Simulation summary

* Mn2AlC (P63/mmc), double counting: fixed, bands: r2scan, kelvin: 600: r2SCAN+DMFT at 600 K with a fixed double counting, paramagnetic charge gap of the paramagnetic DMFT solution 0.0 eV, maximum persistent local magnetic moment along one axis in the paramagnetic state (DMFT) 1.23 Bohr magnetons, largest equal-time local moment along one axis in DMFT 2.24 Bohr magnetons
* ScZr3Fe3RuSn4 (Pm), double counting: fixed, bands: r2scan, kelvin: 600: r2SCAN+DMFT at 600 K with a fixed double counting, paramagnetic charge gap of the paramagnetic DMFT solution 0.0 eV, maximum persistent local magnetic moment along one axis in the paramagnetic state (DMFT) 1.54 Bohr magnetons, largest equal-time local moment along one axis in DMFT 2.20 Bohr magnetons
* Mn5Co3 (Cmmm): r2SCAN+DMFT at 600 K with a fixed double counting, paramagnetic charge gap of the paramagnetic DMFT solution 0.0 eV, largest equal-time local moment along one axis in DMFT 3.32 Bohr magnetons, maximum persistent local magnetic moment along one axis in the paramagnetic state (DMFT) 3.01 Bohr magnetons
* GdCo (I4₁/amd), double counting: fixed, kelvin: 600: r2SCAN+DMFT at 600 K with a fixed double counting, paramagnetic charge gap of the paramagnetic DMFT solution 0.0 eV
* NbWMn₄ (P6₃mc), double counting: fixed, bands: r2scan, kelvin: 600: r2SCAN+DMFT at 600 K with a fixed double counting, paramagnetic charge gap of the paramagnetic DMFT solution 0.0 eV, maximum persistent local magnetic moment along one axis in the paramagnetic state (DMFT) 0.77 Bohr magnetons, largest equal-time local moment along one axis in DMFT 2.18 Bohr magnetons
* TiCrIr₂ (I4/mmm), double counting: fixed, bands: pbesol, kelvin: 600: PBEsol+DMFT at 600 K with a fixed double counting, paramagnetic charge gap of the paramagnetic DMFT solution 0.0 eV, DMFT persistent local moment 2.83 Bohr magnetons, instantaneous local moment from dynamical mean-field theory 3.22 Bohr magnetons
* FeGa₆Sn₂ (Amm2): r2SCAN+DMFT at 600 K with a fixed double counting, paramagnetic charge gap of the paramagnetic DMFT solution 0.0 eV, m*/m_band (DMFT) 1.36, Sommerfeld parameter γ per f.u. in dynamical mean-field theory (DMFT) 13.6 mJ/(mol K²), largest equal-time local moment along one axis in DMFT 1.80 Bohr magnetons, maximum persistent local magnetic moment along one axis in the paramagnetic state (DMFT) 0.49 Bohr magnetons
* Mn₂FeS₃ (I-4m2), double counting: fixed, bands: pbesol, kelvin: 600: PBEsol+DMFT at 600 K with a fixed double counting, paramagnetic charge gap of the paramagnetic DMFT solution 0.0 eV, maximum persistent local magnetic moment along one axis in the paramagnetic state (DMFT) 4.39 Bohr magnetons, largest equal-time local moment along one axis in DMFT 4.45 Bohr magnetons
* FeZn (P4/mmm): PBEsol+DMFT at 600 K with a fixed double counting, paramagnetic charge gap of the paramagnetic DMFT solution 0.0 eV, largest equal-time local moment along one axis in DMFT 2.35 Bohr magnetons, DMFT persistent local moment 1.92 Bohr magnetons
* Co2Sn13 (P-1): PBEsol+DMFT at 600 K with a fixed double counting, paramagnetic charge gap of the paramagnetic DMFT solution 0.0 eV, m*/m_band (DMFT) 1.09, Sommerfeld parameter γ per f.u. in dynamical mean-field theory (DMFT) 14.8 mJ/(mol K²), instantaneous local moment from dynamical mean-field theory 1.344 Bohr magnetons, DMFT persistent local moment 0.07 Bohr magnetons
* NdCr₂Fe₂Al₈ (Fmmm), double counting: fixed, bands: pbesol, kelvin: 600: PBEsol+DMFT at 600 K with a fixed double counting, paramagnetic (remark: 4f levels left out; 4f moments left out) charge gap of the paramagnetic DMFT solution 0.0 eV, m*/m_band (DMFT) 2.98, Sommerfeld parameter γ per f.u. in dynamical mean-field theory (DMFT) 130.6 mJ/(mol K²), DMFT persistent local moment 1.88 Bohr magnetons, instantaneous local moment from dynamical mean-field theory 2.69 Bohr magnetons
* BaFeZnP₂ (P4/nmm), double counting: fixed, kelvin: 600: PBEsol+DMFT at 600 K with a fixed double counting, paramagnetic charge gap of the paramagnetic DMFT solution 0.0 eV, m*/m_band (DMFT) 1.70, Sommerfeld parameter γ per f.u. in dynamical mean-field theory (DMFT) 8.6 mJ/(mol K²), maximum persistent local magnetic moment along one axis in the paramagnetic state (DMFT) 0.60 Bohr magnetons, largest equal-time local moment along one axis in DMFT 1.92 Bohr magnetons
* HfTi₃As₂ (I4mm): r2SCAN+DMFT at 600 K with a fixed double counting, paramagnetic charge gap of the paramagnetic DMFT solution 0.0 eV, m*/m_band (DMFT) 1.23, Sommerfeld parameter γ per f.u. in dynamical mean-field theory (DMFT) 8.8 mJ/(mol K²), instantaneous local moment from dynamical mean-field theory 1.604 Bohr magnetons, DMFT persistent local moment 0.18 Bohr magnetons